Calculated properties

| formula | symmetry | system | method | result |
|---|---|---|---|---|
| Ce3WO6Cl3 | P63/m | - | HSE06 | calculated least direct gap 2.91 eV |
| La2Sc3Sn4 | P21/c | - | r2SCAN | volume 27.1 Å³ per atom |
| Mo0.25W0.75Te2 on PtSe2 | - | - | r2SCAN+rVV10 | binding energy 16.22 meV/Å²; spacing 3.666 Å; interface dipole -0.198 eV |
| BaZnTi2N4 | P4/nmm | - | r2SCAN+rVV10 | formation energy -1.32 eV per atom |
| benitoite-type BaSnSi3O9 | - | - | r2SCAN | largest longitudinal e 0.17 C/m²; largest longitudinal d 1.5 pC/N; largest shear d 2.9 pC/N; size of hydrostatic d 0.0 pC/N; largest longitudinal g 22.9 mV m/N; largest thickness coupling k2 0.2 % |
| Fd-3m La2Zr2O7 (110)/P3121 Te (10-10) heterojunction | - | - | r2SCAN+rVV10 with HSE06 band edges | valence offset (film less substrate) -2.07 eV; conduction offset (film less substrate) 3.06 eV |
| MgGeBr4 | C2/m | - | r2SCAN+rVV10 | energy above hull 14 meV/atom; cohesive energy 3.09 eV/atom; density 4.13 g/cm³ |
| HfMo2O8 | P-3m1 | sheet, 1 layer | rev-vdW-DF2 | cleavage energy 0.37 J/m² |